According to r²SCAN, Li₂Cu₅Zn₅ [No. 25] has a conventional cell volume of 149.4 Å³ and a number of atoms in the cell of 12.
At the PET-MAD-S 1.6 (machine-learned potential) level, GeSi₅C₂ [No. 160] shows a volume of the unit cell (hexagonal axes, 24 atoms) of 360.0 Å³ and a volume per atom of 15.00 Å³.